PET-MAD-S 1.6+D3(BJ) (machine-learned potential) gives ordered Cd₀.₂Hg₀.₈S₀.₂Se₀.₂Te₀.₆ [Cm] a unit-cell volume of 630.4 Å³ and a number of atoms in the cell of 20. r²SCAN+rVV10 predicts that cubic silicon hexaboride has a unit-cell volume (7 atoms) of 70.21 Å³ and a volume per atom of 10.03 Å³. DFT-r2SCAN predicts that In7Te [Fm-3m] has a unit-cell volume (Z = 4) of 889.5 Å³ and a volume per atom of 27.80 Å³. r²SCAN+rVV10 gives ErLuCl6 [C2/c] a unit-cell volume of 933.8 Å³, a number of atoms in the cell of 32 and a volume per atom of 29.18 Å³. PET-OMat-S (machine-learned potential) gives Ca6W2N6O [R-3] a unit-cell volume (hexagonal axes, 45 atoms) of 761.2 Å³. PET-OMAD-S (machine-learned potential) gives La3AuN3 [P4/mmm] a unit-cell volume of 128.7 Å³, a number of formula units Z of 1 and a volume per atom of 18.38 Å³. DFT-r2SCAN gives Ca₂Ir₂In [P4/mbm] a unit-cell volume of 218.4 Å³, a number of atoms in the cell of 10 and a volume per atom of 21.84 Å³. PET-OMat-S (machine-learned potential) predicts that Ta₂Co₃Al [P4/mmm] has a unit-cell volume (6 atoms) of 79.88 Å³.